Simulation summary

At the DFT (r2SCAN) level, Hf2TaAlB8 (space group P6/mmm, no. 191) shows a G of 180 GPa, a tensile modulus of 434 GPa, a Poisson ratio of 0.21, a ρ of 9.64 g/cm3, a bulk modulus B of 243 GPa and a universal anisotropy factor AU of 0.67. At the DFT (r2SCAN) level, La2MgAu4Sn3 (space group P-4m2, no. 115) shows an unscreened plasma energy of the conduction electrons of 4.17 eV, a lowest bare plasma energy over all polarisations of 3.91 eV, a lowest plasmon energy of 11.82 eV, a solar absorptance of an opaque sample of 44 %, a luminous transmittance of a 10 nm thick film of 25 % and a bandwidth of hyperbolic dispersion of 0.00 eV. At the DFT (r2SCAN) level, germanium-arsenic-selenium glass (26 at.% Ge, 34 at.% As and 40 at.% Se) (remark: a learned potential made the glass) shows a DC dielectric constant of 11.903. At the DFT (r2SCAN) level, LaAu2Ge2 (space group P4/nmm, no. 129) shows an imaginary part of the dielectric constant due to interband transitions at 0.5 eV of 68, an imaginary part of the dielectric constant due to interband transitions at 0.75 eV of 42, an imaginary part of the dielectric constant due to interband transitions at 1 eV of 32, an imaginary part of the dielectric constant due to interband transitions at 1.25 eV of 20, an imaginary part of the dielectric constant due to interband transitions at 1.5 eV of 17 and an imaginary part of the dielectric constant due to interband transitions at 2 eV of 22. At the MN15-L level, MgIr2Sn2 (space group Pmmn, no. 59) (remark: doubtful: the run may have ended in a false, metastable or unconverged electronic or spin state) shows a near-Fermi-level density of states (DOS, window half-width ≈ 0.4 eV) of 0.720 states/eV per atom. According to r2SCAN with HSE06 band edges, crystalline Mo on amorphous HfSiO4 (remark: a learned potential made the glass; doubtful) has a p-SBH of 4.271 eV. According to r2SCAN+rVV10, Y4BiP2 (space group Cmcm) (remark: metallic, and in good metals electrons carry most of the heat) has a K/G of 1.81, a vl of 4.78 km/s, a S-wave velocity VS of 2.70 km/s, a Debye velocity of 3.00 km/s, a θD of 301 K and a minimum lattice contribution to the thermal conductivity of 0.64 W m-1 K-1. According to DFT (r2SCAN), NiVO4 (space group C2/c, no. 15) has a calculated band gap of 0.60 eV. According to DFT (r2SCAN), ordered Zr0.5Ti0.5Rh3 (space group P63/mmc, no. 194) (remark: metallic, and in good metals electrons carry most of the heat) has a K/G of 2.16, a vl of 5.98 km/s, a S-wave velocity VS of 3.20 km/s, a Debye velocity of 3.57 km/s, a θD of 435 K and a minimum lattice contribution to the thermal conductivity of 1.2 W m-1 K-1. At the DFT (r2SCAN) level, Fe2RhPt (space group Cmmm, no. 65) shows a Fe-3d N(EF) per eV per Fe atom of 0.59, a Rh-4d N(EF) per eV per Rh atom of 0.41 and a Pt-5d N(EF) per eV per Pt atom of 0.25. According to DFT (r2SCAN), a two-dimensional crystal of nickel phosphorus triselenide (space group C2/m, no. 12) (2-layer-thick film) (remark: not the ground state) has a largest local spin magnetic moment μ_spin of 1.365 μB. According to r2SCAN+rVV10, 1T-tantalum carbosulfide has an average linear thermal expansion coefficient at 1000 K of 8.3 10⁻⁶/K and an average linear thermal expansion coefficient at 1300 K of 8.4 10⁻⁶/K. When CuGaSe2 (I-42d) is measured, the bulk modulus is 71 GPa (chalcopyrite). According to vdW-DF3-opt2, chalcopyrite copper gallium diselenide (space group I-42d, no. 122) has a bulk modulus B0 of 65 GPa. According to hybrid DFT (HSE06), a neutral O interstitial (O_{i}) in Hf6NbC7 (space group R-3m, no. 166) (periodic cell with 42 atoms) has a near-Fermi-level density of states (DOS, window half-width ≈ 0.4 eV) of 0.144 states/eV per atom. At the DFT (PBEsol) level, Hf4IrAu (space group P4/mmm) (+1% uniaxial strain along [001]) shows a near-Fermi-level density of states (DOS, window half-width ≈ 0.2 eV) of 0.511 states/eV per atom, an elastic strain energy of 0.587 meV atom⁻¹ and a uniaxial stress (tension positive) of 1.007 GPa. According to DFT (r2SCAN), Y2MgRh4Ga3 (space group P-4m2) has a CIELAB lightness L* of 79, an a* coordinate in CIELAB color space of 1, a CIELAB b* (+ yellow, − blue) of -2 and a CIELAB chroma C* of 2. At the r2SCAN+rVV10 level, K3Pr2TmTe6 (space group C2/m, no. 12) shows a volume of 36.3 Å³/atom. At the r2SCAN+U+rVV10 level, CrP5O15 (space group P21/m, no. 11) shows a [10−1] hole mass of 3.2 mₑ and a mh* (27° from a*) of 26 mₑ. According to DFT (r2SCAN), VNiGa (space group I4mm, no. 107) has a worst-axis resistivity scaling figure of merit ρ0 × λ of 19.0 ×10⁻¹⁶ Ω m². According to DFT (r2SCAN), V4CuGaC2 (space group P-6m2, no. 187) has a Ga 4p orbital occupancy per atom of 2.3, an occupied Ga 4p band center relative to the Fermi level of -3.58 eV, a C 2p orbital occupancy per atom of 3.3 and an occupied C 2p band center relative to the Fermi level of -4.69 eV. At the HSE06@PBE level, YAuO2 (space group P63/mmc, no. 194) (ε = +3% along [11-20], all other strain components zero) shows a calculated smallest direct gap of 3.455 eV. According to DFT (r2SCAN), In3Sn (space group P4/mmm, no. 123) (remark: elastically unstable) has a ρ of 7.24 g/cm3. At the DFT (PBEsol) level, Ru2CuPtO8 (space group Immm, no. 71) (-1% (100) biaxial strain) shows a lowest Γ-point phonon frequency excluding acoustic modes (imaginary reported as negative) of 48.08 1/cm. At the hybrid DFT (HSE06) level, an In substitutional on Al (In_{Al}) (site 1 of 3) in orthorhombic MnAl6 (1 in every 24 substituted) shows a near-Fermi-level density of states (DOS, window half-width ≈ 0.4 eV) of 0.220 states/eV per atom. According to r2SCAN with HSE06 band edges, the Be vacancy (V_{Be}) in BeGeN2 (space group Pna21, no. 33) (remark: further charges may be stable) has a ZPL (e⁻ capture at q = -1) of 3.07 eV, a structural relaxation energy after a defect of charge -1 captures an electron of 0.62 eV, a ⟨ħω⟩ (e⁻ capture, initial q = -1) of 79 meV, a Huang–Rhys factor (lower bound) for electron capture in the -1 charge state of 7.9, a classical barrier for nonradiative electron capture in the -1 charge state of 2.41 eV and a PL peak position for radiative electron capture by the -1 charge state of 2.45 eV. At the r2SCAN+U level, CuFe2H2As2O10 (space group P-1, no. 2) shows an E_hull of 84 meV atom⁻¹ and a ρ of 4.30 g/cm3. Measurements on Ni5Si2 (P321) find a formation enthalpy of -302 kJ/mol, or -0.447 eV/atom (298 K). According to optPBE-vdW, Ni5Si2 (space group C2/c, no. 15) has a ΔHf of -0.40 eV atom⁻¹. Experiment gives K2SnBr6 (phase not stated) a formation enthalpy of -1218 kJ/mol (298 K). According to DFT (PBEsol), K2SnBr6 (space group I4/m) has a ΔHf of -1.33 eV atom⁻¹. At the r2SCAN+rVV10 level, Ta(110) on C-ended Ti3AlC(111) (antiperovskite structure) shows a W_sep of 5.41 J/m², a work of adhesion Wad (at most 2γ_metal) of 5.41 J/m², a contact angle of 26.9 degrees and an interfacial distance of 1.23 Å. At the the study of doping limits (r2SCAN, against HSE06's band edges) level, AlSiCN (space group P3m1) shows an n-type pinning energy below the CBM of 0.73 eV and a lowest Fermi level attainable by p-type doping, referenced to the VBM of 0.70 eV. At the hybrid DFT (HSE06) level, an In–F defect pair (In_{Ga}–F_{i}) in alpha-gallium nitride (remark: In_Ga–F_i(+1) is lower with its parts further apart; In_Ga–F_i can rearrange into a lower defect; the host may rearrange around In_Ga–F_i(+1); F_i can rearrange into a lower defect) shows a binding energy (positive if bound) for Fermi level at the valence band maximum of -0.10 eV. According to DFT (r2SCAN), Tb6Al3Si (space group I4/mcm, no. 140) has a Bader volume averaged over Tb sites of 21.0 Å³, a Bader volume averaged over Al sites of 32.9 Å³ and a Bader volume averaged over Si sites of 33.6 Å³.